DFT results

Ta₄Ni metallic glass by DFT (r2SCAN) (remark: a learned potential made the glass; some cells are partly ordered) => vibrational entropy at 300 K 4.67 k_B per atom, vibrational zero-point energy 25.2 meV/atom
amorphous Zr79Hf21 oxide by r²SCAN+rVV10 (remark: a learned potential made the glass) => vibrational entropy at 300 K 2.30 k_B per atom, vibrational zero-point energy 68.0 meV/atom
iron-chromium-boron metallic glass (73 at.% Fe, 10 at.% Cr and 17 at.% B) by DFT (r2SCAN) (remark: a learned potential made the glass) => vibrational entropy at 300 K 3.09 k_B per atom, vibrational zero-point energy 46.4 meV/atom
a-Hf₂₃.₄Ba₁₄.₉O₆₁.₇ by r²SCAN+rVV10 (remark: a learned potential made the glass) => vibrational entropy at 300 K 3.01 k_B per atom, vibrational zero-point energy 57.8 meV/atom
amorphous Zr47Hf29Y19Ti5 oxide by r²SCAN+rVV10 (remark: a learned potential made the glass) => vibrational entropy at 300 K 2.35 k_B per atom, vibrational zero-point energy 67.1 meV/atom
a-Ti₂₁.₄Nb₈Si₂.₆O₆₈ by r²SCAN+rVV10 (remark: a learned potential made the glass) => vibrational entropy at 300 K 2.08 k_B per atom, vibrational zero-point energy 76.5 meV/atom
iron-cobalt-aluminum-boron metallic glass (49 at.% Fe, 20 at.% Co, 16 at.% Al and 15 at.% B) by DFT (r2SCAN) (remark: a learned potential made the glass) => vibrational entropy at 300 K 3.02 k_B per atom, vibrational zero-point energy 47.8 meV/atom
a-Si₂₁.₇Bi₁₃.₉O₆₄.₃ by r²SCAN+rVV10 (remark: a learned potential made the glass) => vibrational entropy at 300 K 2.36 k_B per atom, vibrational zero-point energy 85.1 meV/atom
a-In₁₇.₈Sn₁₄.₂Si₄.₄O₆₃.₇ by r²SCAN+rVV10 (remark: a learned potential made the glass) => vibrational entropy at 300 K 2.43 k_B per atom, vibrational zero-point energy 69.4 meV/atom
a-Ti₂₉.₉Ta₃O₆₇.₂ by r²SCAN+rVV10 (remark: a learned potential made the glass) => vibrational entropy at 300 K 2.08 k_B per atom, vibrational zero-point energy 74.4 meV/atom
a-La₁₈Ta₆.₈Hf₆.₁Bi₅O₆₄ by r²SCAN+rVV10 (remark: a learned potential made the glass) => vibrational entropy at 300 K 2.95 k_B per atom, vibrational zero-point energy 57.2 meV/atom
a-SiB:H (48 at.% Si, 29 at.% B and 23 at.% H, density 2.258 g/cm³) by r²SCAN+rVV10 (remark: a learned potential made the glass) => vibrational entropy at 300 K 1.59 k_B per atom, vibrational zero-point energy 121 meV/atom